According to r2SCAN, monoclinic K2ZnP4O12 (space group Cc) has a formation energy from the elements of -2.3 eV per atom.
At the LDA level, orthorhombic K2Li2TiSe4 (potassium lithium titanium selenide) (space group C222) (remark: doubtful: it includes the strain energy of another functional's geometry) shows a formation energy from the elements of -1.2 eV per atom.
At the r2SCAN level, orthorhombic HfNiGe (hafnium nickel germanide) (space group Pnma) shows a formation energy from the elements of -0.8 eV per atom.
At the r2SCAN level, monoclinic Ca-Ir-Zn-Al compound CaIrZnAl (space group C2/m) shows a formation energy from the elements of -0.6 eV per atom.
According to PBEsol, trigonal Ba-Lu-Pd-Ga compound BaLuPd2Ga2 (space group P-3m1) has a formation energy from the elements of -0.8 eV per atom.
According to r2SCAN, orthorhombic Mg4SnSe5 (magnesium tin selenide) (space group Immm) has a formation energy from the elements of -1.2 eV per atom.
According to r2SCAN, Zr2CuAg (space group Pmma) has a formation energy from the elements of -0.1 eV per atom.
At the r2SCAN level, monoclinic Sc-Mg-Pd compound Sc4Mg5Pd2 (space group P2/m) shows a formation energy from the elements of -0.3 eV per atom.
At the r2SCAN level, monoclinic Li6SrLa4V8O24 (space group P2) shows a formation energy from the elements of -2.9 eV per atom.
At the r2SCAN+rVV10 level, triclinic C12H19NO3 (space group P1) shows a formation energy from the elements of -0.3 eV per atom.
According to rMS-RPBEl, rhombohedral BaZnS2 (barium zinc sulfide) (space group R-3m) has a formation energy from the elements of -1.3 eV per atom.
According to r2SCAN+rVV10, CsNaTl2Br8 (space group I-4) has a formation energy from the elements of -1.0 eV per atom.
At the PBEsol level, trigonal LaScPt2Ge2 (lanthanum scandium platinum germanide) (space group P-3m1) shows a formation energy from the elements of -1.1 eV per atom.
According to r2SCAN, LaFePdSi2 (space group I-4m2) has a formation energy from the elements of -0.7 eV per atom.
According to LDA, rhombohedral Ti2BTe (space group R-3m) has a formation energy from the elements of -0.6 eV per atom.
According to MACE-MPA-0 (machine-learned potential), tetragonal Bi3O4Cl (space group P4/mmm) has a formation energy from the elements of -1.4 eV per atom.